Calculated properties

- Be3ZnS2Te2 in R3m: MACE-MPA-0 (machine-learned potential) unit-cell volume (hexagonal axes) 486.3 Å³, number of atoms in the cell 24
- rock salt CsCl in Fm-3m: r2SCAN+rVV10 unit-cell volume 331.9 Å³, number of atoms in the cell 8
- KC<sub>2</sub>Sb in Cmcm: r²SCAN unit-cell volume 709.1 Å³, number of atoms in the cell 32
- Ga<sub>2</sub>MnO<sub>4</sub> in Fd-3m: PET-OMat-S (machine-learned potential) unit-cell volume (56 atoms) 633.9 Å³
- Hf3Co8Ga in R-3m: r²SCAN unit-cell volume (hexagonal axes, 36 atoms) 480.2 Å³
- BiPd<sub>2</sub>Te<sub>3</sub> in P-3m1: SG4 unit-cell volume 291.1 Å³, number of formula units Z 2, volume per atom 24.26 Å³
- CuSbTe in C2/c: PET-OMat-S (machine-learned potential) unit-cell volume (Z = 8) 605.9 Å³
- La2Fe2Te5 in Cmc21: r²SCAN unit-cell volume 1030 Å³, number of formula units Z 4
- Er3Cu3Sb4 in I-43d: r²SCAN unit-cell volume 855.6 Å³, number of atoms in the cell 40
- TiCs<sub>2</sub>F<sub>2</sub>Br<sub>2</sub>Cl<sub>2</sub> in Fmmm: GGA-PBEsol unit-cell volume (Z = 4) 1077 Å³
- Mn<sub>2</sub>CoHgSe<sub>4</sub> in Pmn2<sub>1</sub>: r²SCAN unit-cell volume (Z = 2) 400.6 Å³
- Na3Co2SbO6 in C2/m: r2SCAN+U unit-cell volume (Z = 2) 265.9 Å³
- BaGe in Cmcm: revPBE unit-cell volume (8 atoms) 280.4 Å³
- Ca2CdO3 in Immm: HSE unit-cell volume 161.9 Å³, number of atoms in the cell 12, volume per atom 13.49 Å³
- ZrSiO<sub>4</sub> in P-42<sub>1</sub>m: rigid-ion Morse (force field) unit-cell volume 126.2 Å³, number of atoms in the cell 12
- SiGe in R3m: GGA-PBEsol unit-cell volume (hexagonal axes) 510.6 Å³, number of formula units Z 12, volume per atom 21.28 Å³
- Mg<sub>12</sub>KO<sub>10</sub>F<sub>5</sub> in P4/mmm: r²SCAN unit-cell volume (28 atoms) 286.4 Å³
- Cu3Mg(OH)6Cl2 in P-3m1: r2SCAN+U+rVV10 unit-cell volume (18 atoms) 190.1 Å³, volume per atom 10.56 Å³
- Cu<sub>4</sub>Zr<sub>6</sub>HfY in I4mm: HSEsol unit-cell volume 464.9 Å³, number of atoms in the cell 24
- RhTa<sub>4</sub> in I4/m: MACE-MPA-0 (machine-learned potential) unit-cell volume (10 atoms) 172.4 Å³
- BiLuBa<sub>2</sub>O<sub>6</sub> in Fm-3m: MACE-MPA-0 (machine-learned potential) unit-cell volume 638.3 Å³, number of atoms in the cell 40
- Li<sub>2</sub>SbOF<sub>5</sub> in P3<sub>1</sub>: GGA-PBE unit-cell volume (Z = 3) 312.7 Å³
- inverse perovskite Ba<sub>3</sub>SiO: GGA-PBEsol unit-cell volume 591.9 Å³, number of formula units Z 4
- CaSr<sub>2</sub>N<sub>2</sub> in I4/mmm: GGA-PBEsol unit-cell volume (10 atoms) 215.6 Å³